Calculated properties

At the DFT-r2SCAN level, a (100)-oriented surface of Mg-Au-Zn compound Mg₂Au₃Zn in P4/mmm, tetragonal (half a layer of Mg₂Zn termination above 3 Au) shows a Δz of surface Mg (positive away from the slab center) of -0.20 Å and a Δz of surface Zn (positive away from the slab center) of -0.35 Å.
At the DFT-r2SCAN level, the (010) surface of YAsS in Pnma (ending in YAsS over YAsS) shows a Δz of surface Y (positive away from the slab center) of -0.33 Å, a Δz of surface As (positive away from the slab center) of 0.09 Å and a Δz of surface S (positive away from the slab center) of 0.17 Å.